First-principles data

Be6B2S in Immm, temperature: 300, grain: 20 by Boltzmann equation in PET-MAD, on a structure that the potential relaxed and DFT didn't (remark: without scattering by electrons; metallic, and in good metals electrons carry most of the heat; the lattice part leaves out scattering by electrons, so may be too high) => b-axis lattice thermal conductivity at 300 K (machine-learned interatomic potential, phonon BTE) 8.02 W/m-K, c-axis κ_lat at 300 K from Boltzmann transport with a machine-learned force field 9.55 W/m-K, average lattice thermal conductivity at 300 K for a grain size of 20 nm (BTE, machine-learning potential) 4.98 W/m-K